At the r2SCAN+rVV10 level, a-Zr₀.₈Y₀.₁₃Al₀.₀₇O₁.₀₉₃N₀.₅₃₈ (remark: a learned potential made the glass) shows a density of 5.266 g/cm³, a Young's modulus of 139 GPa, a mean coordination of the cations of 5.85, a mean bond length of 2.154 Å and a formation energy of -2.95 eV/atom.
According to r2SCAN+rVV10 with HSE06 band edges, S on N's site in alpha-TiNI (Pmmn) (in equilibrium with the phases into which the crystal would decompose) (remark: further charges may be stable) has a formation energy with Fermi level at valence band top (charge 0) of 1.25 eV.
According to r2SCAN+rVV10, tetragonal AuCuRb₂Br₂Cl₄ (I4/mmm) has a mean Bader basin volume (Rb) of 28.4 Å³, a mean Bader basin volume (Cu) of 11.9 Å³, a mean Bader basin volume (Au) of 18.8 Å³, a mean Bader basin volume (Br) of 34.3 Å³ and a mean Bader basin volume (Cl) of 28.5 Å³.
According to r²SCAN, HfSn2 (Cmcm) (+3% shear strain between [001] and [010]) has a reflectance at 589 nm of 55.74 %, a refractive index at 589 nm of 3.954, an extinction coefficient at 589 nm of 3.345, a refractive index at 193 nm of 1.046 and an extinction coefficient at 193 nm of 2.802.
At the r2SCAN+rVV10 shifted to the HSE06 gap level, monoclinic C₁₄H₉BrN₄O (C2/m) shows a refractive index at 589 nm (along b) of 1.56, a refractive index at 589 nm (at 11° from a) of 1.98 and a refractive index at 589 nm (at 10° from c) of 2.31.
At the PBEsol+DMFT level, tetragonal Ni₂MnTa (I4/mmm) shows a largest lasting moment of a d shell in the paramagnet of 2.052 μB and a largest instantaneous moment of a d shell of 2.670 μB.
According to r2SCAN+rVV10, orthorhombic HgLiCl₃ (Cmc2₁) has a mean Bader basin volume (Li) of 3.8 Å³, a mean Bader basin volume (Hg) of 20.9 Å³ and a mean Bader basin volume (Cl) of 31.0 Å³.
At the r²SCAN level, hexagonal Cd₂Lu (P6/mmm) shows a plasma frequency of 6.03 eV, a rms Fermi velocity of 7.47 ×10⁵ m/s, a resistivity times mean free path of 10.7 ×10⁻¹⁶ Ω m², a lowest plasma frequency of 5.39 eV, a highest plasma frequency of 7.13 eV and a resistivity times mean free path along best axis of 7.79 ×10⁻¹⁶ Ω m².